Computed values

According to DFT-PBEsol, the Hf-Rh-Pt-In compound HfRhPtIn [I-4m2] has a lowest optical phonon at the zone centre (negative if imaginary) of 106.6 cm⁻¹, a resistivity from phonons at 300 K (in the basal plane) of 39.12 μΩ cm, a resistivity from phonons at 300 K (along c) of 17.92 μΩ cm, an electron-phonon coupling constant λ of 0.118 and an electrons' mean free path at 300 K of 17.95 nm.
According to r²SCAN+rVV10, LiTlO2 [I41/amd] has a density of 8.59 g/cm³, an energy above competing phases of 33 meV/atom and a cohesive energy of 3.71 eV/atom.
According to DFT-r2SCAN, CaNi3Se4 [C2/m] has a net magnetic moment of 0.00 μB/atom.
According to AM05, Hf3ZrV4Ge4 [I4mm] has a density of states within about 0.4 eV of the Fermi level of 0.478 states/eV per atom.
At the DFT-r2SCAN level, the Ca-Au-Pb compound Ca3Au2Pb3 [P-62m] shows a width of hyperbolic range of 0.00 eV and a mean interband ε2 from 800 to 2500 nm of 35.
At the r²SCAN+rVV10 level, cesium copper niobium telluride (Cs2Cu2NbTe4) [C222] shows a states at the Fermi level per eV per atom of its element (Cu 3d) of 0.049, a states at the Fermi level per eV per atom of its element (Nb 4d) of 1.07, a states at the Fermi level per eV per atom of its element (Te 5s) of 0.006 and a states at the Fermi level per eV per atom of its element (Te 5p) of 0.16.
According to r²SCAN+U, steedeite (BH2Mn2NaO11Si3) has a quadrupole coupling size (B) of 0.131 MHz and a highest NQR line (B) of 0.067 MHz.
According to DFT-r2SCAN, the (011) surface of Sr3Mg3Al8 [Immm] has a surface energy of 0.89 J/m2.
At the DFT-HSE06 level, Pb6SSe6Sn [R3m] shows a computed smallest direct gap of 0.452 eV.
According to DFT-r2SCAN, the Y-Ru-Rh-Ga compound YRuRhGa2 [I-4m2] has an absorption of a small sphere in water (400 to 700 nm) of 20 μm²/μm³ and an absorption of a small sphere in water (700 to 1350 nm) of 5.5 μm²/μm³.
According to r²SCAN+rVV10, lanthanum gold selenide (LaAuSe) [P4/nmm] has a mean interband ε2 from 800 to 2500 nm of 19.
According to r²SCAN+U+rVV10 shifted to the HSE06 gap, B2CoF8 [C2/c] has an onset of direct absorption at 1 per μm of 6.06 eV, a computed onset above band gap of 0.56 eV, an onset of direct absorption at 10 per μm of 7.73 eV, a direct absorption at 589 nm of 0.00 per μm and an efficiency of an ideal solar cell 0.5 μm thick by direct absorption of 0.0 %.